[r2SCAN+rVV10] amorphous Al–La–O–N (33 at.% Al, 12.2 at.% La, 29.1 at.% O and 25.8 at.% N) (remark: a learned potential made the glass; this method failed its lab check; its conductivities tend to be low): Allen–Feldman (AF) thermal conductivity at T = 300 K = 0.900 W m-1 K-1, thermal diffusivity (300 K) = 0.415 mm²/s
[r2SCAN+rVV10] amorphous Hf–Lu–O (25.5 at.% Hf, 9.4 at.% Lu and 65.1 at.% O) (remark: a learned potential made the glass; this method failed its lab check; its conductivities tend to be low): Allen–Feldman (AF) thermal conductivity at T = 300 K = 0.792 W m-1 K-1, thermal diffusivity (300 K) = 0.321 mm²/s
[r2SCAN+rVV10] amorphous Al57Ca43 oxide (remark: a learned potential made the glass; this method failed its lab check; its conductivities tend to be low): Allen–Feldman (AF) thermal conductivity at T = 300 K = 1.08 W m-1 K-1, thermal diffusivity (300 K) = 0.484 mm²/s
[r2SCAN+rVV10] amorphous Sb25Ge7Te68 (remark: a learned potential made the glass; this method failed its lab check; its conductivities tend to be low): Allen–Feldman (AF) thermal conductivity at T = 300 K = 0.156 W m-1 K-1, thermal diffusivity (300 K) = 0.135 mm²/s
[r2SCAN+rVV10] amorphous Ta–Mg–O (20.9 at.% Ta, 13.4 at.% Mg and 65.7 at.% O) (remark: a learned potential made the glass; this method failed its lab check; its conductivities tend to be low): Allen–Feldman (AF) thermal conductivity at T = 300 K = 0.784 W m-1 K-1, thermal diffusivity (300 K) = 0.321 mm²/s
[r2SCAN+rVV10] amorphous As27S73 (remark: a learned potential made the glass; this method failed its lab check; its conductivities tend to be low): Allen–Feldman (AF) thermal conductivity at T = 300 K = 0.175 W m-1 K-1, thermal diffusivity (300 K) = 0.125 mm²/s
[r2SCAN+rVV10] amorphous Hf–Nb–O (24 at.% Hf, 8 at.% Nb and 68 at.% O) (remark: a learned potential made the glass; this method failed its lab check; its conductivities tend to be low): Allen–Feldman (AF) thermal conductivity at T = 300 K = 0.838 W m-1 K-1, thermal diffusivity (300 K) = 0.332 mm²/s
[r2SCAN+rVV10] amorphous Si–Al–O–N (28 at.% Si, 10.9 at.% Al, 38.5 at.% O and 22.6 at.% N) (remark: a learned potential made the glass; this method failed its lab check; its conductivities tend to be low): Allen–Feldman (AF) thermal conductivity at T = 300 K = 1.14 W m-1 K-1, thermal diffusivity (300 K) = 0.569 mm²/s
[r2SCAN+rVV10] amorphous GeAsTeS (atomic ratio Ge:As:Te:S = 30:7:28:35) (remark: a learned potential made the glass; this method failed its lab check; its conductivities tend to be low): Allen–Feldman (AF) thermal conductivity at T = 300 K = 0.150 W m-1 K-1, thermal diffusivity (300 K) = 0.117 mm²/s
[r2SCAN+rVV10] amorphous Ta–Te–O (9.8 at.% Ta, 21.9 at.% Te and 68.3 at.% O) (remark: a learned potential made the glass; this method failed its lab check; its conductivities tend to be low): Allen–Feldman (AF) thermal conductivity at T = 300 K = 0.560 W m-1 K-1, thermal diffusivity (300 K) = 0.268 mm²/s
[r2SCAN+rVV10] amorphous Al56Hf44 oxynitride with 50% N (remark: a learned potential made the glass; this method failed its lab check; its conductivities tend to be low): Allen–Feldman (AF) thermal conductivity at T = 300 K = 0.795 W m-1 K-1, thermal diffusivity (300 K) = 0.337 mm²/s
[r2SCAN+rVV10] amorphous SiC0.065N0.234 (ρ = 2.630 g/cm³) (remark: a learned potential made the glass; this method failed its lab check; its conductivities tend to be low): Allen–Feldman (AF) thermal conductivity at T = 300 K = 0.832 W m-1 K-1, thermal diffusivity (300 K) = 0.439 mm²/s
[r2SCAN+rVV10] amorphous SbS (atomic ratio Sb:S = 57:43) (remark: a learned potential made the glass; this method failed its lab check; its conductivities tend to be low): Allen–Feldman (AF) thermal conductivity at T = 300 K = 0.179 W m-1 K-1, thermal diffusivity (300 K) = 0.132 mm²/s
[r2SCAN+rVV10] amorphous Si–Al–Mg–O (17.6 at.% Si, 11.9 at.% Al, 8.8 at.% Mg and 61.8 at.% O) (remark: a learned potential made the glass; this method failed its lab check; its conductivities tend to be low): Allen–Feldman (AF) thermal conductivity at T = 300 K = 1.06 W m-1 K-1, thermal diffusivity (300 K) = 0.505 mm²/s
[r2SCAN+rVV10] amorphous Al–O–N (45.5 at.% Al, 27.3 at.% O and 27.3 at.% N) (remark: a learned potential made the glass; this method failed its lab check; its conductivities tend to be low): Allen–Feldman (AF) thermal conductivity at T = 300 K = 1.60 W m-1 K-1, thermal diffusivity (300 K) = 0.672 mm²/s
[r2SCAN+rVV10] amorphous Hf–Zr–Al–O–N (17 at.% Hf, 11 at.% Zr, 7.4 at.% Al, 60.1 at.% O and 4.5 at.% N) (remark: a learned potential made the glass; this method failed its lab check; its conductivities tend to be low): Allen–Feldman (AF) thermal conductivity at T = 300 K = 0.889 W m-1 K-1, thermal diffusivity (300 K) = 0.350 mm²/s